Calculated properties

Ni$_{2}$CoFe (Pmmm)
functional: EAM (force field)
cell volume (Z = 1): 44.46 Å³

Al$_{2}$PtSr (R-3m)
functional: PBEsol
cell volume (hexagonal axes, 12 atoms): 269.5 Å³

Sc$_{3}$AsSe (P2$_{1}$/m)
functional: r²SCAN
cell volume (Z = 2): 217.9 Å³
volume per atom: 21.79 Å³

WMo2Ge6 (Immm)
functional: PET-OMat-S (machine-learned potential)
cell volume (Z = 2): 277.3 Å³

SnGeSSe (Pmmn)
functional: LDA
cell volume: 177.2 Å³
number of formula units Z: 2

Cu$_{5}$ZrP (P4/mmm)
functional: PBEsol
cell volume: 97.80 Å³
number of formula units Z: 1

α-PbO2-type GeO$_{2}$
functional: rigid-ion Morse (force field)
cell volume: 112.2 Å³
number of atoms in the cell: 12

Nb$_{4}$H$_{5}$ (P-43m)
functional: r²SCAN
cell volume (9 atoms): 88.83 Å³